Simulation summary

r2SCAN meta-GGA predicts that ordered In0.5Ga0.5N (R3m, no. 160) has a unit cell volume (hexagonal axes) of 162.2 Å³ and a number of atoms in the cell of 12.

r2SCAN-L predicts that VAl (Cmmm, no. 65) has a unit cell volume (Z = 2) of 55.99 Å³.

r2SCAN meta-GGA predicts that GdIr (Pm-3m) has a unit cell volume (2 atoms) of 41.10 Å³.

HSE06 hybrid DFT gives Sr3PdAl3Ge2 (P-62m, no. 189) a unit cell volume (9 atoms) of 207.2 Å³.

r2SCAN meta-GGA predicts that CsSO3F (P2_1/c, no. 14) has a unit cell volume of 449.0 Å³, a number of atoms in the cell of 24 and a volume per atom of 18.71 Å³.

GGA-PBEsol gives CsFe2SbP (Cmcm, no. 63) a unit cell volume of 447.1 Å³ and a number of formula units Z of 4.

rVV10 gives MgCdO2 (R3m, no. 160) a unit cell volume (hexagonal axes) of 174.2 Å³ and a number of formula units Z of 3.

rVV10 predicts that C2N4O4S3 (C2/c, no. 15) has a unit cell volume of 772.0 Å³ and a number of formula units Z of 4.

rSCAN predicts that Ir3CuN (Pm-3m) has a unit cell volume of 65.28 Å³ and a number of formula units Z of 1.

mBEEF predicts that Y2VAsO8 (I-4m2, no. 119) has a unit cell volume (Z = 2) of 320.8 Å³.

GGA-PBEsol gives HgTe (P6_3/mmc, no. 194) a unit cell volume (4 atoms) of 134.2 Å³ and a volume per atom of 33.55 Å³.

r2SCAN meta-GGA predicts that LaNiSn2 (Cmcm, no. 63) has a unit cell volume of 376.8 Å³, a number of atoms in the cell of 16 and a volume per atom of 23.55 Å³.

r2SCAN meta-GGA predicts that Zr6FeTe2 (P-62m, no. 189) has a unit cell volume (Z = 1) of 192.2 Å³ and a volume per atom of 21.36 Å³.

r2SCAN meta-GGA predicts that zinc-blende CdS (F-43m) has a unit cell volume of 203.1 Å³ and a number of atoms in the cell of 8.

r2SCAN meta-GGA predicts that BaRh2B2N (I4/mmm) has a unit cell volume of 159.4 Å³ and a number of atoms in the cell of 12.

EAM (force field) predicts that Fe2CoPtNi4 (Pmm2, no. 25) has a unit cell volume (Z = 1) of 90.82 Å³.

GGA-PBE predicts that MgIrPdIn (F-43m) has a unit cell volume of 265.6 Å³ and a number of formula units Z of 4.

HSE06 hybrid DFT gives Na2CuBi (Cmcm, no. 63) a unit cell volume (16 atoms) of 417.8 Å³ and a volume per atom of 26.11 Å³.

PET-OMat-S (machine-learned potential) predicts that SnAl7 (P4/mmm, no. 123) has a unit cell volume (8 atoms) of 145.1 Å³.

PET-OMat-S (machine-learned potential) predicts that Fe2CoSn (F-43m, no. 216) has a unit cell volume (Z = 4) of 212.9 Å³ and a volume per atom of 13.31 Å³.

MACE-MPA-0 (machine-learned potential) predicts that Ti4Ta2CoNi (P4/mmm, no. 123) has a unit cell volume (Z = 1) of 123.4 Å³.

r2SCAN+D4 gives BiSbS3 (Pnma, no. 62) a unit cell volume of 499.6 Å³ and a number of atoms in the cell of 20.

MS2 gives CeRhIn5 (P4/mmm) a unit cell volume of 161.3 Å³ and a number of atoms in the cell of 7.

r2SCAN meta-GGA gives Mg2ZnIn2Se6 (P1, no. 1) a unit cell volume (Z = 1) of 301.0 Å³.